[r2SCAN+U] monoclinic FeNbO4 [P2/c]: Vzz at the Fe nucleus = 1.79 ×10²¹ V/m², asymmetry parameter of the electric field gradient at Fe = 0.59, Vzz at the Nb nucleus = 8.27 ×10²¹ V/m², asymmetry parameter of the electric field gradient at Nb = 0.06, Nb quadrupolar coupling constant CQ (absolute value) = 64.0 MHz, highest-frequency Nb NQR line = 10.7 MHz